Computed values

Compound & Space group & Method & Current weighted mean free path at 300 K [nm] & Currents spin polarisation towards the majority [%] \\
\hline
orthorhombic Pd$_{5}$Mn$_{3}$ & No. 65 & PBEsol & 24 & 52 \\